Simulation summary

compound; space group; theory; result
AgSbS₂; P4mm, #99; r2SCAN meta-GGA; unit cell volume (Z = 1) 88.67 Å³
Al₄AsP₃; P-43m, #215; DFT (PBEsol); "unit cell volume 168.4 Å³; number of formula units Z 1"
YIr₂P₂; P4/nmm, #129; r2SCAN meta-GGA; "unit cell volume 160.5 Å³; number of atoms in the cell 10; volume per atom 16.05 Å³"
CdIn₂O₄; P4₁22, #91; r2SCAN meta-GGA; unit cell volume (28 atoms) 386.1 Å³
In₃Se; R-3m, #166; r2SCAN+rVV10; "unit cell volume (hexagonal axes, 12 atoms) 313.6 Å³; volume per atom 26.13 Å³"
GeIrO₂; P-3, #147; r2SCAN meta-GGA; "unit cell volume 514.6 Å³; number of formula units Z 8; volume per atom 16.08 Å³"
Hf₄Mn; I4/m, #87; OFR2; unit cell volume (Z = 2) 191.8 Å³
GaInAl₂O₆; P-3m1, #164; DFT (PBEsol); "unit cell volume 102.6 Å³; number of formula units Z 1"
rhombohedral InSe; -; DFT-LDA; "unit cell volume (hexagonal axes, 12 atoms) 330.6 Å³; volume per atom 27.55 Å³"
Mg4VRh5; P4/mmm; r2SCAN meta-GGA; unit cell volume (10 atoms) 144.9 Å³
Cr₂C; I4/mcm, #140; vdW-DF3-opt2; unit cell volume (12 atoms) 106.4 Å³
Lu₂Ge₂O₇; C2/m, #12; r2SCAN+D3(BJ); unit cell volume (Z = 2) 296.2 Å³
CGe₂; I4₁/amd, #141; r2SCAN meta-GGA; "unit cell volume 182.5 Å³; number of atoms in the cell 12"
Sn₂GeS₂Se₄; Cm, #8; PET-MAD-S 1.6+D3(BJ) (machine-learned potential); unit cell volume (18 atoms) 429.3 Å³
U3O8; Ama2; r2SCAN+U; "unit cell volume 672.3 Å³; number of atoms in the cell 44"
CuPt₄; I4/m, #87; r2SCAN+SOC; unit cell volume (Z = 2) 146.2 Å³
CsRb₂IrO₄; I-4m2, #119; HSE06 hybrid DFT; "unit cell volume 343.7 Å³; number of atoms in the cell 16; volume per atom 21.48 Å³"
Mo2AuC; R3m; PET-OMAD-S (machine-learned potential); "unit cell volume (hexagonal axes) 162.2 Å³; number of atoms in the cell 12; volume per atom 13.52 Å³"
ReSTe; F-43m, #216; DFT (PBE); unit cell volume (48 atoms) 1049 Å³
Bi₂GeO₅; Cmc2₁, #36; MACE-MPA-0+D3(BJ) (machine-learned potential); unit cell volume (32 atoms) 469.6 Å³
Ti₂Pt₃; C2/m, #12; SOGGA; "unit cell volume (10 atoms) 148.9 Å³; volume per atom 14.89 Å³"
RhSi; P21/c; r2SCAN+D3; "unit cell volume (Z = 4) 103.5 Å³; volume per atom 12.94 Å³"
SrGaGeH; P3m1, #156; PET-OMat-S+D3(BJ) (machine-learned potential); "unit cell volume 74.80 Å³; number of atoms in the cell 4; volume per atom 18.70 Å³"
Nb₁₈VGa₁₁; C2, #5; r2SCAN meta-GGA; "unit cell volume 1009 Å³; number of formula units Z 2"
Ca4Au4As3P; Fmm2; HISS; unit cell volume (48 atoms) 1074 Å³
Sn₃GeSe₄; P2/c, #13; rMS-RPBEl; "unit cell volume (16 atoms) 417.2 Å³; volume per atom 26.08 Å³"
LiBe2F5; C2/c; r2SCAN+rVV10; "unit cell volume (32 atoms) 347.2 Å³; volume per atom 10.85 Å³"
B2 IrAl; Pm-3m; optB86b-vdW; unit cell volume (Z = 1) 27.15 Å³
Cs₂P₂Se₆; Immm, #71; r2SCAN+rVV10; unit cell volume (20 atoms) 644.4 Å³
MnCoPb; P6₃/mmc, #194; PET-OMat-S (machine-learned potential); "unit cell volume 95.91 Å³; number of formula units Z 2"
YRhZn₃Cd; R3m, #160; DFT (PBEsol); unit cell volume (hexagonal axes, Z = 3) 294.8 Å³
B2 MgLu; -; DFT (PBE); "unit cell volume (2 atoms) 51.29 Å³; volume per atom 25.65 Å³"